Compound & Space group & Theory & C 2p electron count per atom (filled states) & Barycentre of the filled part of the C 2p band referenced to the valence band edge Ev [eV] & H 1s electron count per atom (filled states) & Barycentre of the filled part of the H 1s band referenced to the valence band edge Ev [eV] & O 2p electron count per atom (filled states) & Barycentre of the filled part of the O 2p band referenced to the valence band edge Ev [eV] \\
\hline
C11H15N3OS & P-1 & r²SCAN+rVV10 & 2.7 & -4.56 & 0.7 & -4.63 & 4.7 & -3.25 \\